Calculated properties

Task: estimate the PBEsol result for CrFeIr2 [P2/m, #10] (2/2 SL).
Answer: mean Cr–neighbor distance (12 nearest neighbors) 2.592 Å and mean Fe–neighbor distance (12 nearest neighbors) 2.596 Å